{"formula": "La2NpO6", "sg": "C2/m", "xc": "r2SCAN+U", "Vzz at the La nucleus [×10²¹ V/m²]": 3.63, "η of the EFG at La": 0.45, "absolute value of the nuclear quadrupole coupling constant of lanthanum [MHz]": 18.1, "highest-frequency La NQR line [MHz]": 3.79}
{"formula": "Ce6Mg23P", "sg": "Fm-3m", "xc": "r²SCAN", "Vzz at the P nucleus [×10²¹ V/m²]": 0.00}
{"formula": "SnGa2Ba5", "sg": "I4/mcm", "xc": "r²SCAN", "Vzz at the Ga nucleus [×10²¹ V/m²]": -5.38, "η of the EFG at Ga": 0.16, "absolute value of the nuclear quadrupole coupling constant of gallium [MHz]": 22.2, "highest-frequency Ga NQR line [MHz]": 11.2, "Vzz at the Sn nucleus [×10²¹ V/m²]": 3.25, "η of the EFG at Sn": 0.00}
{"formula": "Pd12BaSi6", "sg": "R-3m", "xc": "r²SCAN", "Vzz at the Ba nucleus [×10²¹ V/m²]": -2.27, "η of the EFG at Ba": 0.00, "absolute value of the nuclear quadrupole coupling constant of barium [MHz]": 13.0, "highest-frequency Ba NQR line [MHz]": 6.48, "Vzz at the Si nucleus [×10²¹ V/m²]": 2.26, "η of the EFG at Si": 0.38}
{"formula": "SrV(BO3)2", "sg": "P-1", "xc": "r2SCAN+U", "Vzz at the Sr nucleus [×10²¹ V/m²]": -3.23, "η of the EFG at Sr": 0.65, "absolute value of the nuclear quadrupole coupling constant of strontium [MHz]": 23.8, "highest-frequency Sr NQR line [MHz]": 3.83, "Vzz at the V nucleus [×10²¹ V/m²]": 6.93, "η of the EFG at V": 0.32}
{"formula": "NaTl2PaTe4", "sg": "P2/m", "xc": "r2SCAN+rVV10", "Vzz at the Na nucleus [×10²¹ V/m²]": -0.132, "η of the EFG at Na": 0.76, "absolute value of the nuclear quadrupole coupling constant of sodium [MHz]": 0.332, "highest-frequency Na NQR line [MHz]": 0.182}
{"formula": "ScLa3O", "sg": "Pm-3m", "xc": "r2SCAN+rVV10", "Vzz at the La nucleus [×10²¹ V/m²]": -17.7, "η of the EFG at La": 0.00, "absolute value of the nuclear quadrupole coupling constant of lanthanum [MHz]": 88.2, "highest-frequency La NQR line [MHz]": 18.9, "Vzz at the Sc nucleus [×10²¹ V/m²]": 0.00, "Vzz at the O nucleus [×10²¹ V/m²]": 0.00}
{"formula": "Al4Cu2Y3", "sg": "C2/m", "xc": "r²SCAN", "Vzz at the Cu nucleus [×10²¹ V/m²]": 5.20, "η of the EFG at Cu": 0.23, "absolute value of the nuclear quadrupole coupling constant of copper [MHz]": 27.7, "highest-frequency Cu NQR line [MHz]": 14.0}
{"formula": "RhCaSbO6", "sg": "P-31c", "xc": "r²SCAN", "Vzz at the Ca nucleus [×10²¹ V/m²]": -1.36, "η of the EFG at Ca": 0.37, "absolute value of the nuclear quadrupole coupling constant of calcium [MHz]": 1.34, "highest-frequency Ca NQR line [MHz]": 0.283, "Vzz at the Rh nucleus [×10²¹ V/m²]": 6.19, "η of the EFG at Rh": 0.57}
{"formula": "Pd12FeMn3", "sg": "P4/mmm", "xc": "r²SCAN", "Vzz at the Fe nucleus [×10²¹ V/m²]": -0.39, "η of the EFG at Fe": 0.00}
{"formula": "GaBF4", "sg": "I-42m", "xc": "r²SCAN", "Vzz at the Ga nucleus [×10²¹ V/m²]": -0.11, "η of the EFG at Ga": 0.00, "absolute value of the nuclear quadrupole coupling constant of gallium [MHz]": 0.454, "highest-frequency Ga NQR line [MHz]": 0.227, "Vzz at the B nucleus [×10²¹ V/m²]": -0.016, "η of the EFG at B": 0.00}
{"formula": "In3ZnSr6", "sg": "P21/m", "xc": "r²SCAN", "Vzz at the Zn nucleus [×10²¹ V/m²]": 3.34, "η of the EFG at Zn": 0.46, "absolute value of the nuclear quadrupole coupling constant of zinc [MHz]": 9.85, "highest-frequency Zn NQR line [MHz]": 2.84}
{"formula": "Ca8SnN2", "sg": "Immm", "xc": "r2SCAN+rVV10", "Vzz at the Sn nucleus [×10²¹ V/m²]": 18.0, "η of the EFG at Sn": 0.16, "Vzz at the N nucleus [×10²¹ V/m²]": -0.51, "η of the EFG at N": 0.57, "absolute value of the nuclear quadrupole coupling constant of nitrogen [MHz]": 0.251, "highest-frequency N NQR line [MHz]": 0.224}
{"formula": "Ti2AgN", "sg": "Cmcm", "xc": "r²SCAN", "Vzz at the Ag nucleus [×10²¹ V/m²]": 7.38, "η of the EFG at Ag": 0.43, "Vzz at the N nucleus [×10²¹ V/m²]": 0.71, "η of the EFG at N": 0.17, "absolute value of the nuclear quadrupole coupling constant of nitrogen [MHz]": 0.350, "highest-frequency N NQR line [MHz]": 0.278}
{"formula": "Hf2FeCoIr2In2", "sg": "P-4m2", "xc": "r²SCAN", "Vzz at the Hf nucleus [×10²¹ V/m²]": -1.02, "η of the EFG at Hf": 0.05, "absolute value of the nuclear quadrupole coupling constant of hafnium [MHz]": 83.3, "highest-frequency Hf NQR line [MHz]": 17.9, "Vzz at the Fe nucleus [×10²¹ V/m²]": -6.66, "η of the EFG at Fe": 0.06}
{"formula": "AgPtY2", "sg": "Pmc21", "xc": "r²SCAN", "Vzz at the Ag nucleus [×10²¹ V/m²]": -7.78, "η of the EFG at Ag": 0.63}
{"formula": "Cu5Bi2B4O14", "sg": "P-1", "xc": "r2SCAN+U", "Vzz at the Bi nucleus [×10²¹ V/m²]": -67.8, "η of the EFG at Bi": 0.20, "absolute value of the nuclear quadrupole coupling constant of bismuth [MHz]": 692, "highest-frequency Bi NQR line [MHz]": 115}
{"formula": "Sc2CaSe4", "sg": "P2/m", "xc": "r2SCAN+rVV10", "Vzz at the Ca nucleus [×10²¹ V/m²]": -1.05, "η of the EFG at Ca": 0.55, "absolute value of the nuclear quadrupole coupling constant of calcium [MHz]": 1.03, "highest-frequency Ca NQR line [MHz]": 0.214}
{"formula": "ThY3Cs3Te8", "sg": "R-3m", "xc": "r2SCAN+rVV10", "Vzz at the Th nucleus [×10²¹ V/m²]": 3.58, "η of the EFG at Th": 0.00, "absolute value of the nuclear quadrupole coupling constant of thorium [MHz]": 269, "highest-frequency Th NQR line [MHz]": 80.7}
{"formula": "NbLaBa2O6", "sg": "R-3", "xc": "r²SCAN", "Vzz at the O nucleus [×10²¹ V/m²]": -1.44, "η of the EFG at O": 0.73, "absolute value of the nuclear quadrupole coupling constant of oxygen [MHz]": 0.889, "highest-frequency O NQR line [MHz]": 0.246}
{"formula": "C28H20CuN6O8S2", "sg": "P-1", "xc": "r2SCAN+rVV10", "Vzz at the Cu nucleus [×10²¹ V/m²]": -7.09, "η of the EFG at Cu": 0.54, "absolute value of the nuclear quadrupole coupling constant of copper [MHz]": 37.7, "highest-frequency Cu NQR line [MHz]": 19.7, "Vzz at the S nucleus [×10²¹ V/m²]": -18.8, "η of the EFG at S": 0.99}
{"formula": "Bi2AuCa", "sg": "P4/nmm", "xc": "r2SCAN+rVV10", "Vzz at the Ca nucleus [×10²¹ V/m²]": -0.36, "η of the EFG at Ca": 0.00, "absolute value of the nuclear quadrupole coupling constant of calcium [MHz]": 0.358, "highest-frequency Ca NQR line [MHz]": 0.077}
{"formula": "Al3Mn2V3", "sg": "Immm", "xc": "r²SCAN", "Vzz at the Mn nucleus [×10²¹ V/m²]": 0.93, "η of the EFG at Mn": 0.63, "absolute value of the nuclear quadrupole coupling constant of manganese [MHz]": 7.43, "highest-frequency Mn NQR line [MHz]": 2.09}
{"formula": "hexagonal close-packed Al", "xc": "r²SCAN", "Vzz at the Al nucleus [×10²¹ V/m²]": 0.11, "η of the EFG at Al": 0.00, "absolute value of the nuclear quadrupole coupling constant of aluminum [MHz]": 0.384, "highest-frequency Al NQR line [MHz]": 0.115}